First-principles data

tetragonal ZrGeSb [P4/nmm], partner: Mg(0001), face: (0 0 1)
functional: PBEsol
interfacial work of adhesion Wa to (0001)-oriented magnesium, computed with the PBEsol functional: 1.58 J m⁻²
PBEsol-calculated adhesion-to-cohesion ratio for contact with magnesium (0001): 1.26
interface energy with Mg(0001) (PBEsol): 0.04 J m⁻²

tetragonal Cd3HgTe4 [I-42m]
functional: r2SCAN+rVV10 shifted to the HSE06 gap
index of refraction at 589 nm for light polarized perpendicular to the c-axis: 3.18
refractive index along the c axis at 589 nm: 3.17

monoclinic Zn3Se2S [Cc], V_S defect
functional: HSE06
(0/2+) defect level above the top of the valence band: 1.41 eV
(0/2+) defect level below the bottom of the conduction band: 1.26 eV
(2−/0) defect level above the top of the valence band: 2.52 eV
(2−/0) defect level below the bottom of the conduction band: 0.15 eV

orthorhombic AlGa3Sc4 [Pmm2]
functional: r2SCAN
scandium 3d occupation number per atom: 1.7
Sc 3d-band center vs. EF (occupied states): -1.32 eV
gallium 4s occupation number per atom: 1.2
Ga 4s-band center vs. EF (occupied states): -6.40 eV
gallium 4p occupation number per atom: 2.6
Ga 4p-band center vs. EF (occupied states): -2.15 eV

BrCl [Cmcm], -0.5% biaxial strain in the (100) plane
functional: PBEsol+D4
remark: doubtful: it relaxed to a cell whose proportions differ from the given one's by over 8%
E(ε) − E(0): 0.151 meV atom⁻¹
avg. in-plane stress (+ = tension): -0.161 GPa

monoclinic FeCoRbCl6 [C2]
functional: r2SCAN+U+rVV10
E_f: -1.33 eV per atom

non-crystalline Si2N2O, Ru_Si defect, average over sites
functional: HSE06
remark: this method missed its lab check in oxides; a learned potential made the glass
vertical trap level above the valence band edge for q = -2 → -1: 2.76 eV
E_CBM − ε_vert(-2→-1): 1.92 eV

CoMnTeO6 [P42nm]
functional: r2SCAN+U
magnetic moment: 0.67 μB per atom

monoclinic CuTlSbBr6 [C2]
functional: r2SCAN+rVV10 shifted to the HSE06 gap
n(589 nm) at 23° from the a axis: 1.98
RI at 589 nm (18° from the c axis): 2.26
nb(589 nm): 2.64

tetragonal BeMgSi2As4 [I-4]
functional: MACE-MPA-0 (machine-learned potential)
remark: without LO-TO splitting
ω_max(Γ): 456 1/cm

orthorhombic Ni2CuSrF8 [Cmmm]
functional: r2SCAN+U
shear elastic modulus: 27.4 GPa
Young's modulus: 74.0 GPa
ν: 0.35
ρ: 4.43 g/cm3
B: 80.5 GPa
A^U: 5.3

tetragonal ZnMoV2 [P4/mmm]
functional: r2SCAN
single-crystal elastic constant C11: 321 GPa
single-crystal elastic constant C12: 110 GPa
single-crystal elastic constant C13: 101 GPa
single-crystal elastic constant C33: 210 GPa
single-crystal elastic constant C44: 90.9 GPa
single-crystal elastic constant C66: 100 GPa

tetragonal PtRhFe [I4mm]
functional: r2SCAN
remark: not the ground state; doubtful
E_f: -0.19 eV per atom

orthorhombic Ag3Ni3Ru2 [Pmm2]
functional: SevenNet-l3i5 (machine-learned potential)
remark: without LO-TO splitting
ω_max(Γ): 225 1/cm

Ni2In3 on AlGaN2(000-1)
functional: r2SCAN with HSE06 band edges
remark: this method failed its lab check
barrier height ΦBn: 2.54 eV
barrier height ΦBp: 1.65 eV

VMoCoPt [Pmmm]
functional: r2SCAN
absolute local spin moment on Co including SOC: 1.25 μB

tetragonal BiAl2Sb [I-42d]
functional: r2SCAN+rVV10
in-plane electron effective mass m*ab: 0.079 mₑ
c-axis electron effective mass: 0.081 mₑ

clinocervantite (SbO2), free carriers (electrons)
functional: HSE06 + spin-orbit coupling
Seebeck coefficient at 300 K and a carrier concentration of 1e+18 cm⁻³: -533 μV/K
Seebeck coefficient at 300 K and a carrier concentration of 1e+19 cm⁻³: -335 μV/K
Seebeck coefficient at 300 K and a carrier concentration of 1e+20 cm⁻³: -147 μV/K
Seebeck coefficient at 300 K and a carrier concentration of 1e+21 cm⁻³: -31 μV/K

monoclinic Mn2As [Pm]
functional: r2SCAN
single-crystal elastic constant C46: -1.9 GPa

hexagonal ZnCr4GeC2 [P-6m2]
functional: r2SCAN
unscreened Drude plasma frequency ħω_p: 2.89 eV
unscreened plasma energy (minimum over polarisation directions): 1.27 eV
lowest plasmon excitation energy: 13.65 eV
localized surface plasmon resonance quality factor −ε1/ε2 at 633 nm: 0.05
solar energy absorption of an opaque layer: 45 %
visible light transmission (VLT) through a 10 nm film: 28 %

AlB2-type HfB2 [P6/mmm], -3% uniaxial strain along [11-20]
functional: HSE06
average DOS within approximately ±0.2 eV of the Fermi level: 0.083 states/eV per atom
E(ε) − E(0): 17.79 meV atom⁻¹
uniaxial stress σ (positive in tension): -19.74 GPa

orthorhombic VNbP [Pnma], dilute-limit Mn incorporation
functional: r2SCAN
remark: it replaces V; with a chemical potential of -0.76 eV for the replaced atom
heat of solution with respect to the pure elemental solute: -0.23 eV

CsKCa2Bi2 [P4mm]
functional: r2SCAN+rVV10 shifted to the HSE06 gap
refractive index n (λ → ∞): 2.62
high-frequency dielectric constant ε∞: 6.88
index of refraction at 589 nm: 3.32
birefringence Δn at long wavelengths: 0.024
birefringence at a wavelength of 589 nm: 0.172
direct optical absorption onset E_onset at 1 μm⁻¹: 1.73 eV

orthorhombic AlIn2N3 [Cmc2_1], (010)-oriented surface
functional: r2SCAN
surface formation energy: 1.72 J m⁻²

Mg2PtSi [P63/mmc]
functional: r2SCAN
remark: without LO-TO splitting
ω_max(Γ): 337 1/cm

Ca2PbTiO6 [Pmn21]
functional: PBEsol
ρ: 5.84 g/cm3
ΔE vs. competing phases: 42 meV atom⁻¹

orthorhombic InCaCsSe3 [Cmcm]
functional: r2SCAN+rVV10
volume: 32.5 Å3/atom

monoclinic PtPd2Y3 [P2_1/m]
functional: r2SCAN
remark: metallic, and in good metals electrons carry most of the heat
bulk/shear modulus ratio: 3.10
longitudinal speed of sound: 4.05 km s⁻¹
speed of sound (transverse waves): 1.93 km s⁻¹
average sound velocity: 2.17 km s⁻¹
characteristic Debye temperature Θ: 229 K
minimum lattice thermal conductivity: 0.56 W m⁻¹ K⁻¹

rhombohedral Cr3AlZn2S8 [R-3m]
functional: r2SCAN
1D u_rms(Zn) at 0 K: 0.045 Å
1D u_rms(Al) at 0 K: 0.051 Å
1D u_rms(Cr) at 0 K: 0.041 Å
1D u_rms(S) at 0 K: 0.047 Å

trigonal MoHfSe3Te [P3m1]
functional: r2SCAN+rVV10
VRH shear modulus G: 27.43 GPa
E_Hill: 65.86 GPa
C11: 121.7 GPa
C12: 18.47 GPa
C13: 13.16 GPa
C33: 40.77 GPa

hexagonal Mn3RbSb5 [P6/mmm]
functional: r2SCAN+rVV10
antimony 5p occupation number per atom: 3.5
Sb 5p-band center vs. EF (occupied states): -3.13 eV

Hf2N2Se [P63/mmc], Se vacancy
functional: r2SCAN with HSE06 band edges
remark: further charges may be stable
ZPL for capture of a valence-band hole (initial charge state +1): 1.08 eV
reorganisation energy λ for hole capture by a centre of charge +1: 0.36 eV
average phonon energy ⟨ħω⟩ for hole trapping at a defect of charge +1: 49 meV
HR factor S, lower limit (h⁺ capture, charge state +1): 7.4
classical barrier ΔEb for non-radiative hole capture in the +1 charge state: 0.35 eV
Eem (radiative h⁺ capture, initial charge +1): 0.72 eV